Compound, Functional, Remark, Result
"non-crystalline zinc magnesium indium gallium oxide (Mg/(Zn+Mg+In+Ga) = 0.3, In/(Zn+Mg+In+Ga) = 0.12, Ga/(Zn+Mg+In+Ga) = 0.1)", r²SCAN+rVV10, a learned potential made the glass, mean Born charge (Ga) 2.72 e; mean Born charge (In) 3.06 e; mean Born charge (Mg) 2.01 e; mean Born charge (O) -2.00 e; mean Born charge (Zn) 2.04 e
amorphous Ta84Al16 oxide, r²SCAN+rVV10, a learned potential made the glass, mean Born charge (Al) 3.34 e; mean Born charge (O) -2.37 e; mean Born charge (Ta) 5.94 e
"non-crystalline Te-Si-In (20 at.% Si and 13 at.% In, balance Te)", r²SCAN+rVV10, a learned potential made the glass, mean Born charge (In) 2.60 e; mean Born charge (Si) 1.74 e; mean Born charge (Te) -1.05 e
amorphous Sb16Sn9Se75, r²SCAN+rVV10, a learned potential made the glass, mean Born charge (Sb) 3.01 e; mean Born charge (Se) -1.02 e; mean Born charge (Sn) 3.15 e
amorphous Hf56Si27Al17 oxynitride with 6% N, r²SCAN+rVV10, a learned potential made the glass, mean Born charge (Al) 2.97 e; mean Born charge (Hf) 4.75 e; mean Born charge (N) -2.58 e; mean Born charge (O) -2.19 e; mean Born charge (Si) 3.44 e
amorphous Si77B23 oxynitride with 48% N, r²SCAN+rVV10, a learned potential made the glass, mean Born charge (B) 1.97 e; mean Born charge (N) -2.09 e; mean Born charge (O) -1.78 e; mean Born charge (Si) 3.22 e
"non-crystalline silicon boron lithium aluminum oxide (B/(Si+B+Li+Al) = 0.22, Li/(Si+B+Li+Al) = 0.18, Al/(Si+B+Li+Al) = 0.1)", r²SCAN+rVV10, a learned potential made the glass, mean Born charge (Al) 2.67 e; mean Born charge (B) 2.19 e; mean Born charge (Li) 1.06 e; mean Born charge (O) -1.61 e; mean Born charge (Si) 3.16 e
"non-crystalline Se-As-Ge (18 at.% As and 15 at.% Ge, balance Se)", r²SCAN+rVV10, a learned potential made the glass, mean Born charge (As) 1.64 e; mean Born charge (Ge) 2.43 e; mean Born charge (Se) -0.98 e
non-crystalline zirconium magnesium oxide (Mg/(Zr+Mg) = 0.43), r²SCAN+rVV10, a learned potential made the glass, mean Born charge (Mg) 2.11 e; mean Born charge (O) -2.35 e; mean Born charge (Zr) 4.88 e
"non-crystalline Se-Si (27 at.% Si, balance Se)", r²SCAN+rVV10, a learned potential made the glass, mean Born charge (Se) -0.81 e; mean Born charge (Si) 2.18 e
"non-crystalline silicon lanthanum aluminum oxide (La/(Si+La+Al) = 0.36, Al/(Si+La+Al) = 0.08)", r²SCAN+rVV10, a learned potential made the glass, mean Born charge (Al) 2.72 e; mean Born charge (La) 3.97 e; mean Born charge (O) -1.93 e; mean Born charge (Si) 3.23 e
non-crystalline zinc gallium oxide (Ga/(Zn+Ga) = 0.48), r²SCAN+rVV10, a learned potential made the glass, mean Born charge (Ga) 2.86 e; mean Born charge (O) -1.98 e; mean Born charge (Zn) 2.10 e